Simulation summary

## TaMoSiC3 [Cm]
r2SCAN results
volume of the unit cell (Z = 2): 148.7 Å³

## tetragonal Pt3In [I4/mmm]
PBEsol results
volume of the unit cell (Z = 4): 255.9 Å³

## monoclinic BiSbTe3 [Cm]
PBE+D3(BJ) results
volume of the unit cell: 977.0 Å³
number of atoms in the cell: 30
volume per atom: 32.57 Å³

## trigonal Al3NPAs [P3m1]
LDA results
volume of the unit cell: 104.0 Å³
number of atoms in the cell: 6

## PbCdSe2 [R-3m]
r2SCAN+rVV10 results
volume of the unit cell (hexagonal axes): 307.8 Å³
number of formula units Z: 3

## orthorhombic perovskite sodium manganese trifluoride
PBE results
volume of the unit cell (20 atoms): 263.2 Å³

## SrCoPd [Pnma]
r2SCAN results
volume of the unit cell: 262.7 Å³
number of atoms in the cell: 12

## monoclinic Al4P2AsSb [Cm]
LDA results
volume of the unit cell: 359.3 Å³
number of formula units Z: 2

## tetragonal Hf2ZrNbN4 [P4mm]
HSE06 results
volume of the unit cell: 91.11 Å³
number of formula units Z: 1

## gamma′-trinickel aluminide
PBEsol results
volume of the unit cell (Z = 1): 43.60 Å³

## cubic perovskite sodium tantalate
PET-OMat-S (machine-learned potential) results
volume of the unit cell: 63.02 Å³
number of atoms in the cell: 5

## trigonal VCr2SiC4 [P3m1]
HSE06 results
volume of the unit cell: 81.64 Å³
number of formula units Z: 1

## orthorhombic NbWO4 [Cmmm]
PBEsol results
volume of the unit cell (12 atoms): 136.0 Å³

## MgCd5Y8Ag2 [I4/mmm]
PET-MAD-S 1.6 (machine-learned potential) results
volume of the unit cell (32 atoms): 820.6 Å³

## tetragonal Sc2HfAuN [P4/mmm]
r2SCAN results
volume of the unit cell (Z = 1): 83.70 Å³

## C6H7NTe3 [P21/m]
r2SCAN+D3(BJ) results
volume of the unit cell (34 atoms): 499.7 Å³